DFT results

PuOF (P4/nmm) | r²SCAN+U | total magnetic moment: 0.00 μB per formula unit
Sb₂Se₂S (R3m, rhombohedral) | rev-vdW-DF2 | total magnetic moment: 0.00 μB per formula unit
Bi₅Sb₃S₁₂ (R3, rhombohedral) | r²SCAN+rVV10 | total magnetic moment: 0.00 μB per formula unit
YSc4Zr (Amm2) | DFT (r2SCAN) (remark: the magnetic order is undecided) | total magnetic moment: 0.00 μB per formula unit
Pb₅TaHfTe (Pmmn, orthorhombic) | r²SCAN+rVV10 | total magnetic moment: 0.00 μB per formula unit
MnCaRbBr₅ (C2/c, monoclinic) | r²SCAN+U+rVV10 | total magnetic moment: 0.00 μB per formula unit
vanadium ditelluride (VTe₂) (R3m, rhombohedral) | HSE06+D3(BJ) (remark: other calculations of this phase find no net moment) | total magnetic moment: 1.00 μB per formula unit
RhNi₄Ta (F4̄3m, cubic) | DFT (r2SCAN) | total magnetic moment: 1.64 μB per formula unit
Co₂ZnRb₂S₄ (P4₂/nnm, tetragonal) | DFT (r2SCAN) | total magnetic moment: 0.00 μB per formula unit
Cu₂BaSi (P6₃/mmc, hexagonal) | DFT (r2SCAN) | total magnetic moment: 0.00 μB per formula unit
CoBaSO (P2₁/m, monoclinic) | r²SCAN+rVV10 | total magnetic moment: 0.00 μB per formula unit
bismuth manganite (BiMnO₃) (C2/c, monoclinic) | vdW-DF3-opt2 | total magnetic moment: 4.0 μB per formula unit